Crystal & Space group & Method & Remark & Exothermicity of the reaction with ice [eV per molecule] \\
\hline
AlVO4 & C2/m & r2SCAN meta-GGA & the crystal is unstable & 0.16 \\
UPdAs & P-3m1 & r2SCAN meta-GGA & the crystal is unstable & 2.28 \\